Simulation summary

DFT-r2SCAN gives Ca1 Ga1 In3 Ir1 [#51] an E<sub>f</sub> of -0.5 eV per atom. DFT-r2SCAN gives Y2RhAu [P4/mmm] a NN Y–Rh separation of 2.98 Å and a NN Y–Au separation of 3.09 Å. DFT-HSE06 predicts that Cd1 P1 Rb1 [#129] has a calculated bandgap energy of 1.1 eV. r2SCAN and r2SCAN+rVV10 gives In2 Se2 Te1 [#109] (remark: signs depend on the cell's orientation) a Pockels coefficient r<sub>33</sub> of -2.42 pm/V, a Pockels coefficient r<sub>51</sub> of -0.72 pm/V and a Pockels coefficient r<sub>13</sub> of 0.39 pm/V.